First-principles data

Q: What does r2SCAN meta-GGA give for Mn2AsTe (space group I4/mmm)?
A: The maximum local magnetic moment is 4.01 μ_B, the magnetization is 0.00 T and the energy advantage of parallel spin alignment over the best alternative arrangement is -335.3 meV per magnetic atom.

Q: What does r2SCAN+rVV10 give for Ru4Ta8CsS2 (space group Cmcm) (remark: the magnetic order is undecided)?
A: The maximum local magnetic moment is 0.27 μ_B, the magnetization is 0.05 T, the abs((N_↑ − N_↓)/(N_↑ + N_↓)) at EF is 8 % and the energy advantage of parallel spin alignment over the best alternative arrangement is 0.0 meV per magnetic atom.

Q: What does r2SCAN meta-GGA give for PaFe4B (space group P6/mmm)?
A: The maximum local magnetic moment is 2.65 μ_B, the magnetization is 0.00 T, the abs((N_↑ − N_↓)/(N_↑ + N_↓)) at EF is 0.00 % and the energy advantage of parallel spin alignment over the best alternative arrangement is -15 meV per magnetic atom.

Q: What does r2SCAN+U give for Mn8AlSi15O40 (space group P1) (remark: the magnetic order is undecided)?
A: The maximum local magnetic moment is 4.19 μ_B, the magnetization is 0.36 T and the energy advantage of parallel spin alignment over the best alternative arrangement is -1 meV per magnetic atom.

Task: estimate the r2SCAN meta-GGA result for Ti4B2N (space group R-3m) (remark: the magnetic order is undecided).
Answer: maximum local magnetic moment 0.06 μ_B, magnetization 0.07 T, abs((N_↑ − N_↓)/(N_↑ + N_↓)) at EF 35 % and energy advantage of parallel spin alignment over the best alternative arrangement 1 meV per magnetic atom

Q: What does r2SCAN+U give for CuZnW2O8 (space group P1)?
A: The maximum local magnetic moment is 0.74 μ_B, the magnetization is 0.00 T and the energy advantage of parallel spin alignment over the best alternative arrangement is -2 meV per magnetic atom.

Q: What does HSE06 hybrid DFT give for CaMoO3 (space group Pnma)?
A: The maximum local magnetic moment is 0.98 μ_B, the magnetization is 0.00 T and the energy advantage of parallel spin alignment over the best alternative arrangement is -106 meV per magnetic atom.

Task: estimate the r2SCAN+U result for SnMnZn2Cu2O6 (space group Pm).
Answer: maximum local magnetic moment 3.96 μ_B, magnetization 0.00 T and energy advantage of parallel spin alignment over the best alternative arrangement -70 meV per magnetic atom

Q: What does r2SCAN+U give for MoAlO3 (space group R3c)?
A: The maximum local magnetic moment is 1.72 μ_B, the magnetization is 0.00 T and the energy advantage of parallel spin alignment over the best alternative arrangement is -3 meV per magnetic atom.

Task: estimate the r2SCAN meta-GGA result for ScMn2Ga5 (space group I4/mmm).
Answer: maximum local magnetic moment 3.40 μ_B, magnetization 0.00 T, abs((N_↑ − N_↓)/(N_↑ + N_↓)) at EF 0.00 % and energy advantage of parallel spin alignment over the best alternative arrangement -13 meV per magnetic atom

Task: estimate the r2SCAN+rVV10 result for BiInNbTe5 (space group P1) (remark: the magnetic order is undecided).
Answer: maximum local magnetic moment 0.66 μ_B, magnetization 0.04 T, abs((N_↑ − N_↓)/(N_↑ + N_↓)) at EF 39 % and energy advantage of parallel spin alignment over the best alternative arrangement 0.0 meV per magnetic atom

Task: estimate the r2SCAN+rVV10 result for NbTaIrO7 (space group R3m) (remark: the magnetic order is undecided).
Answer: maximum local magnetic moment 0.42 μ_B, magnetization 0.08 T, abs((N_↑ − N_↓)/(N_↑ + N_↓)) at EF 100 % and energy advantage of parallel spin alignment over the best alternative arrangement 2 meV per magnetic atom

Task: estimate the r2SCAN meta-GGA result for CoCaBaN2 (space group C2/m).
Answer: maximum local magnetic moment 1.62 μ_B, magnetization 0.00 T and energy advantage of parallel spin alignment over the best alternative arrangement -133 meV per magnetic atom

Q: What does r2SCAN meta-GGA give for Cr4Mn3Zn2SbS8 (space group P31m)?
A: The maximum local magnetic moment is 4.20 μ_B, the magnetization is 0.00 T, the abs((N_↑ − N_↓)/(N_↑ + N_↓)) at EF is 0.00 % and the energy advantage of parallel spin alignment over the best alternative arrangement is -16 meV per magnetic atom.

Task: estimate the r2SCAN+U result for Ta2V4O9 (space group P-3c1).
Answer: maximum local magnetic moment 2.16 μ_B, magnetization 0.00 T and energy advantage of parallel spin alignment over the best alternative arrangement -183.6 meV per magnetic atom

Q: What does rev-vdW-DF2 give for CuCdNb4Br4F24 (space group P-1) (remark: the magnetic order is undecided)?
A: The maximum local magnetic moment is 0.60 μ_B, the magnetization is 0.02 T and the energy advantage of parallel spin alignment over the best alternative arrangement is -1 meV per magnetic atom.

Task: estimate the r2SCAN+U result for ScMnCdHoO6 (space group R3) (remark: 4f moments left out; the magnetic order is undecided).
Answer: maximum local magnetic moment 2.67 μ_B, magnetization 0.29 T and energy advantage of parallel spin alignment over the best alternative arrangement 0.0 meV per magnetic atom

Q: What does r2SCAN+rVV10 give for Ru4CsGe3 (space group P4/mmm) (remark: the magnetic order is undecided)?
A: The maximum local magnetic moment is 0.62 μ_B, the magnetization is 0.17 T, the abs((N_↑ − N_↓)/(N_↑ + N_↓)) at EF is 14 % and the energy advantage of parallel spin alignment over the best alternative arrangement is 0.2 meV per magnetic atom.

Q: What does r2SCAN meta-GGA give for CoYLa2 (space group Pnma) (remark: the magnetic order is undecided)?
A: The maximum local magnetic moment is 0.77 μ_B, the magnetization is 0.00 T, the abs((N_↑ − N_↓)/(N_↑ + N_↓)) at EF is 0.00 % and the energy advantage of parallel spin alignment over the best alternative arrangement is -3 meV per magnetic atom.

Task: estimate the r2SCAN meta-GGA result for Al3FeSr2O8 (space group P21).
Answer: maximum local magnetic moment 3.67 μ_B, magnetization 0.00 T and energy advantage of parallel spin alignment over the best alternative arrangement -1 meV per magnetic atom

Task: estimate the r2SCAN+U result for ScCoCu2O5 (space group Pc).
Answer: maximum local magnetic moment 2.56 μ_B, magnetization 0.00 T and energy advantage of parallel spin alignment over the best alternative arrangement -12 meV per magnetic atom

Q: What does r2SCAN+rVV10 give for Nb7MnSe14 (space group P-6)?
A: The maximum local magnetic moment is 4.34 μ_B, the magnetization is 0.00 T, the abs((N_↑ − N_↓)/(N_↑ + N_↓)) at EF is 0.00 % and the energy advantage of parallel spin alignment over the best alternative arrangement is -40 meV per magnetic atom.

Q: What does r2SCAN+rVV10 give for VBi7Sb24S48 (space group Cm) (remark: the magnetic order is undecided)?
A: The maximum local magnetic moment is 1.80 μ_B, the magnetization is 0.01 T and the energy advantage of parallel spin alignment over the best alternative arrangement is 0.0 meV per magnetic atom.

Q: What does r2SCAN meta-GGA give for MnSrN2 (space group P21) (remark: the magnetic order is undecided)?
A: The maximum local magnetic moment is 2.88 μ_B and the magnetization is 0.00 T.

Task: estimate the r2SCAN+U result for V2MnSr3O8 (space group P21).
Answer: maximum local magnetic moment 3.93 μ_B, magnetization 0.00 T and energy advantage of parallel spin alignment over the best alternative arrangement -9 meV per magnetic atom

Q: What does r2SCAN meta-GGA give for GaRu4Fe3 (space group Im-3m)?
A: The maximum local magnetic moment is 3.12 μ_B, the magnetization is 0.00 T, the abs((N_↑ − N_↓)/(N_↑ + N_↓)) at EF is 0.00 % and the energy advantage of parallel spin alignment over the best alternative arrangement is -57 meV per magnetic atom.

Task: estimate the HSE06 hybrid DFT result for Os2TiScBi2KO12 (space group P1).
Answer: maximum local magnetic moment 1.34 μ_B, magnetization 0.00 T and energy advantage of parallel spin alignment over the best alternative arrangement -47.2 meV per magnetic atom

In experiments on Co2VO4 (spinel, Fd-3m), the saturation moment per atom is 0.03 μB (4 K).
Task: estimate the r2SCAN+U result for Co2VO4 (space group Pmn21).
Answer: maximum local magnetic moment 2.55 μ_B, magnetization 0.63 T and energy advantage of parallel spin alignment over the best alternative arrangement -19 meV per magnetic atom

Q: What does r2SCAN meta-GGA give for Al4CoFe3 (space group P4/mmm)?
A: The maximum local magnetic moment is 2.19 μ_B, the magnetization is 0.00 T, the abs((N_↑ − N_↓)/(N_↑ + N_↓)) at EF is 0.00 % and the energy advantage of parallel spin alignment over the best alternative arrangement is -47 meV per magnetic atom.

Task: estimate the r2SCAN meta-GGA result for Ir2CoMn (space group I4/mmm).
Answer: maximum local magnetic moment 3.24 μ_B, magnetization 0.02 T, abs((N_↑ − N_↓)/(N_↑ + N_↓)) at EF 44 % and energy advantage of parallel spin alignment over the best alternative arrangement -166 meV per magnetic atom

Task: estimate the r2SCAN meta-GGA result for Mn3Nb4Ge (space group I4/mmm).
Answer: maximum local magnetic moment 3.53 μ_B, magnetization 0.00 T and abs((N_↑ − N_↓)/(N_↑ + N_↓)) at EF 0.00 %

Q: What does r2SCAN meta-GGA give for Re2IrO6 (space group P42/mnm)?
A: The maximum local magnetic moment is 0.55 μ_B, the magnetization is 0.00 T, the abs((N_↑ − N_↓)/(N_↑ + N_↓)) at EF is 0.00 % and the energy advantage of parallel spin alignment over the best alternative arrangement is -32.2 meV per magnetic atom.